Task: estimate the r2SCAN+U+rVV10 result for ZnFe2Cl8 (C2/m).
Answer: average partial charge on zinc by Bader partitioning 1.23 e, average partial charge on iron by Bader partitioning 1.60 e and average partial charge on chlorine by Bader partitioning -0.55 e

Q: What does r2SCAN+U give for F7 Fe1 Sr2 (P21/c)?
A: The average partial charge on strontium by Bader partitioning is 1.74 e, the average partial charge on iron by Bader partitioning is 2.14 e and the average partial charge on fluorine by Bader partitioning is -0.80 e.

Q: What does r2SCAN+rVV10 give for Bi1 La5 Te4 (I4/mmm)?
A: The average partial charge on lanthanum by Bader partitioning is 1.51 e, the average partial charge on bismuth by Bader partitioning is -1.62 e and the average partial charge on tellurium by Bader partitioning is -1.48 e.

Task: estimate the r²SCAN result for Ga5 Zn2 (R-3m).
Answer: average partial charge on zinc by Bader partitioning -0.08 e and average partial charge on gallium by Bader partitioning 0.03 e

Q: What does r²SCAN give for ScZr3Fe8 (R3m)?
A: The average partial charge on scandium by Bader partitioning is 1.44 e, the average partial charge on zirconium by Bader partitioning is 1.31 e and the average partial charge on iron by Bader partitioning is -0.67 e.

Q: What does r²SCAN give for Sr2CuAu4Zn3 (P-4m2)?
A: The average partial charge on strontium by Bader partitioning is 1.46 e, the average partial charge on copper by Bader partitioning is 0.01 e, the average partial charge on gold by Bader partitioning is -0.96 e and the average partial charge on zinc by Bader partitioning is 0.30 e.

Task: estimate the r²SCAN result for Cl6 Na2 Ru1 (P21/c).
Answer: average partial charge on sodium by Bader partitioning 0.90 e, average partial charge on ruthenium by Bader partitioning 1.43 e and average partial charge on chlorine by Bader partitioning -0.54 e

Q: What does r²SCAN give for In1 Th2 Zn2 (Cmmm)?
A: The average partial charge on thorium by Bader partitioning is 1.25 e, the average partial charge on zinc by Bader partitioning is -0.80 e and the average partial charge on indium by Bader partitioning is -0.90 e.

Task: estimate the r²SCAN result for Pd6PtAg (P4/mmm).
Answer: average partial charge on palladium by Bader partitioning 0.01 e, average partial charge on platinum by Bader partitioning -0.19 e and average partial charge on silver by Bader partitioning 0.13 e

Task: estimate the r²SCAN result for Zr2CoRu (P4/mmm).
Answer: average partial charge on zirconium by Bader partitioning 1.45 e, average partial charge on cobalt by Bader partitioning -1.27 e and average partial charge on ruthenium by Bader partitioning -1.63 e

Q: What does r2SCAN+U+rVV10 give for Br6 Ti2 Tl1 (C2/m)?
A: The average partial charge on thallium by Bader partitioning is 0.73 e, the average partial charge on titanium by Bader partitioning is 1.66 e and the average partial charge on bromine by Bader partitioning is -0.68 e.

Q: What does r²SCAN give for Ge6 La1 Mn6 (Amm2)?
A: The average partial charge on lanthanum by Bader partitioning is 1.38 e, the average partial charge on manganese by Bader partitioning is 0.44 e and the average partial charge on germanium by Bader partitioning is -0.67 e.

Task: estimate the r²SCAN result for B2 Cr1 Mo2 (P4/mbm).
Answer: average partial charge on molybdenum by Bader partitioning 0.66 e, average partial charge on chromium by Bader partitioning 0.59 e and average partial charge on boron by Bader partitioning -0.96 e

Task: estimate the r²SCAN result for CsCl-type LuCd (Pm-3m).
Answer: average partial charge on lutetium by Bader partitioning 1.43 e and average partial charge on cadmium by Bader partitioning -1.43 e

Q: What does r²SCAN give for As2 Hf1 Ti1 (P-6m2)?
A: The average partial charge on hafnium by Bader partitioning is 1.69 e, the average partial charge on titanium by Bader partitioning is 1.45 e and the average partial charge on arsenic by Bader partitioning is -1.57 e.

Q: What does r2SCAN+rVV10 give for Ba1 Cs1 S4 V1 (P21/m)?
A: The average partial charge on cesium by Bader partitioning is 0.84 e, the average partial charge on barium by Bader partitioning is 1.50 e, the average partial charge on vanadium by Bader partitioning is 1.60 e and the average partial charge on sulfur by Bader partitioning is -0.98 e.